Simulation summary

A Mg vacancy defect in Mg2ZnP2 in P3m1, trigonal (growth environment in which the defect forms most readily, lattice site 1b (1/3, 2/3, 0.36)) was studied in r2SCAN with HSE06 band edges (remark: further charges may be stable), where its formation energy with Fermi level at valence band top (charge +2) equals 1.85 eV, its formation energy with Fermi level at valence band top (charge +1) equals 2.50 eV and its formation energy with Fermi level at valence band top (charge -2) equals 2.21 eV. Within r²SCAN, Sr4Pt in Pm-3m, cubic is found to have a colour CIELAB (L*) of 84, a colour CIELAB (a*) of -7, a colour CIELAB (b*) of 32 and a colour CIELAB (C*) of 33. SrNdCuS3 in Pnma, orthorhombic was studied in r²SCAN, where its mean Bader charge (Sr) equals 1.56 e, its mean Bader charge (Nd) equals 1.93 e, its mean Bader charge (Cu) equals 0.40 e and its mean Bader charge (S) equals -1.29 e. Within r2SCAN+DMFT at 600 K with a fixed double counting, Ba2Fe3PdGe4 in P4_2/mcm, tetragonal (double counting: fixed, bands: r2scan, kelvin: 600) is found to have a magnetic ions' share of the states at the poorer edge of the gap by DMFT, taken as 0 if there is no gap or a wide band sets it of 0.00 %. Within r2SCAN+rVV10, Ag3GeTe4 in I-42m is found to have an interband ε2 (0.5 eV) of 15, an interband ε2 (0.75 eV) of 11, an interband ε2 (1 eV) of 4.8, an interband ε2 (1.25 eV) of 4.7, an interband ε2 (1.5 eV) of 6.4 and an interband ε2 (2 eV) of 4.6. Am2O2Br in C2/m, monoclinic was studied in r²SCAN, where its mean Bader basin volume (Am) equals 21.3 Å³, its mean Bader basin volume (O) equals 14.0 Å³ and its mean Bader basin volume (Br) equals 34.5 Å³. Within r²SCAN, Fe substituting for Cr (12-fold site) in Cr23C6 in Fm-3m (1 in 23) is found to have a density of states within about 0.4 eV of the Fermi level of 0.757 states/eV per atom. Within HSE06, a native Mg interstitial in CaMgGe in Pnma, orthorhombic (remark: further charges may be stable) is found to have a transition level above valence band (+2/+1) of 0.24 eV, a transition level below conduction band (+2/+1) of 0.05 eV, a transition level above valence band (+1/0) of 0.28 eV and a transition level below conduction band (+1/0) of 0.01 eV. Within r2SCAN+rVV10, YPd3(110) on an Ag2O3(010) substrate (remark: this method failed a lab check: work of separation) is found to have a work of separation of 6.67 J/m². Within r²SCAN, Li2PuPN in I4/mcm is found to have an electron mass (in the ab plane) of 0.23 m_e and an electron mass (along c) of 11 m_e. Within r²SCAN, CrFeCoNi in Pm is found to have a magnetisation of 0.35 T and a spin polarisation at Fermi level of -35 %. In the lab, CrFeCoNi (phase not stated) shows a saturation magnetisation of 0.2 T (50 K). Within r2SCAN+rVV10, a-Ta0.67Ge0.24Ba0.09O2.245 (remark: a learned potential made the glass) is found to have a harmonic heat capacity (100 K) of 0.143 J/(g K), a harmonic heat capacity (150 K) of 0.205 J/(g K), a harmonic heat capacity (200 K) of 0.253 J/(g K), a harmonic heat capacity (250 K) of 0.290 J/(g K), a harmonic heat capacity (300 K) of 0.318 J/(g K) and a harmonic heat capacity (400 K) of 0.356 J/(g K).